Simulation summary

crystal & space group & theory & remark & result \\
\hline
hexagonal Sc$_9$Pt$_4$Ge & P6$_3$/mmc, #194 & DFT-r2SCAN & - & total magnetic moment per formula unit 0.00 μB \\
trigonal Mn$_2$CoF$_9$ & P$\bar{3}$m1, #164 & DFT-r2SCAN & another spin order may be lower & magnetic moment 11.39 μB/formula unit \\
tetragonal Ti$_2$Os$_4$SnSi & P4/mmm, #123 & DFT-r2SCAN & - & total magnetic moment per formula unit 0.00 μB \\
tetragonal Cs$_2$MnSe$_4$ & I$\bar{4}$2d, #122 & DFT-r2SCAN & - & net moment per formula unit 0.00 μB \\